At the PBE0-1/3+SOC level, GaTeH (space group P-1) shows a computed band gap of 2.61 eV.
According to r2SCAN, Fe<sub>4</sub>NbSi<sub>2</sub> (space group P4<sub>2</sub>/mnm) has a density of 6.95 g/cm3.
At the r2SCAN level, GaCu<sub>4</sub>Ca<sub>2</sub>Ge<sub>3</sub> (space group P-4m2) shows an optical reflectivity R at 450 nm of 35 %, an optical reflectivity R at 550 nm of 63 %, an optical reflectivity R at 633 nm of 66 % and an optical reflectivity R at 650 nm of 66 %.
At the r2SCAN level, chalcopyrite MgSiP<sub>2</sub> shows a compression modulus of 79 GPa.
At the r2SCAN+rVV10 level, Tl<sub>5</sub>NaCl<sub>6</sub> (space group C2/m) shows an effective mass of electrons at an angle of 3° to the crystallographic c axis of 0.39 m_0, a conduction-band effective mass along b of 0.45 m_0 and a m<sub>e</sub>* (3° from a*) of 0.49 m_0.
According to r2SCAN+rVV10, amorphous 83SiO<sub>2</sub>–11.1Na<sub>2</sub>O–5.8Al<sub>2</sub>O<sub>3</sub> (mol%) (remark: a learned potential made the glass; the cells have voids) has a minimum thermal conductivity at 300 K (Cahill-Pohl model) of 0.96 W/m·K, a Cahill-Pohl lower limit to the thermal conductivity at high T of 1.1 W/m·K, a longitudinal speed of sound of 5.28 km s⁻¹ and a transverse speed of sound of 3.21 km s⁻¹.
At the r2SCAN level, InPd<sub>2</sub>Ce (space group P6<sub>3</sub>/mmc) shows a density of 9.03 g/cm3.
According to r2SCAN, Ir<sub>4</sub>La<sub>3</sub>P<sub>4</sub> (space group Immm) has a number of electrons in occupied 5d states per La atom of 2.2, a barycentre of the filled part of the La 5d band referenced to the Fermi energy of -3.26 eV, a number of electrons in occupied 4f states per La atom of 0.2, a barycentre of the filled part of the La 4f band referenced to the Fermi energy of -2.13 eV, a number of electrons in occupied 5d states per Ir atom of 7.9 and a barycentre of the filled part of the Ir 5d band referenced to the Fermi energy of -3.28 eV.
At the r2SCAN level, a Va<sub>As</sub><sup>0</sup> center (site 1 of 3) in Cu<sub>3</sub>AgLa<sub>2</sub>As<sub>4</sub> (space group P-4m2) (supercell size: 30 atoms) shows an average DOS within approximately ±0.4 eV of the Fermi level of 0.204 states/eV per atom.
According to mBEEF, an As<sub>Bi</sub> center in Bi<sub>2</sub>Sn<sub>2</sub>Au<sub>3</sub> (space group C2/m) (12.5% As doping) has an average DOS within approximately ±0.4 eV of the Fermi level of 0.384 states/eV per atom.
According to r2SCAN+rVV10, NaCl·H<sub>2</sub>O (space group Pmma) has a m<sub>h</sub>* (∥ a) of 3.3 m_0, a m<sub>h</sub>* (∥ c) of 8.2 m_0 and a b-axis hole mass m<sub>h</sub>,b of 17 m_0.
At the r2SCAN level, Os<sub>3</sub>Pa<sub>2</sub>Si (space group R-3m) shows an ε<sub>2</sub>^inter(0.5 eV) of 81, an ε<sub>2</sub>^inter(0.75 eV) of 74, an ε<sub>2</sub>^inter(1 eV) of 54, an ε<sub>2</sub>^inter(1.25 eV) of 54, an ε<sub>2</sub>^inter(1.5 eV) of 42 and an ε<sub>2</sub>^inter(2 eV) of 35.
According to MACE-MPA-0 (machine-learned potential), a Ti<sub>Sn</sub> center in chalcopyrite SnZnAs<sub>2</sub> (1-in-8 replacement) has a ΔE<sub>sub</sub> of -0.09 eV.
At the HSE06 level, a Ga<sub>i</sub> center in Ga<sub>2</sub>InAs<sub>3</sub> (space group Cc) (remark: further charges may be stable) shows a (3+/+) level relative to the valence band maximum of 0.15 eV, a (3+/+) level's depth below the conduction band minimum of 0.86 eV, a (+/0) level relative to the valence band maximum of 1.01 eV and a (+/0) level's depth below the conduction band minimum of 0.00 eV.
According to r2SCAN, CoMoNb<sub>2</sub> (space group P4/mmm) (ε_[001] = +3.6%, uniaxial) (remark: without LO-TO splitting) has an ω<sub>max</sub>(Γ) of 238 cm⁻¹.
According to r2SCAN+rVV10, In<sub>2</sub>BiS<sub>4</sub> (space group Imma) has a mean atoms-in-molecules (AIM) basin volume for Bi of 22.0 Å³, a mean atoms-in-molecules (AIM) basin volume for In of 19.8 Å³ and a mean atoms-in-molecules (AIM) basin volume for S of 29.4 Å³.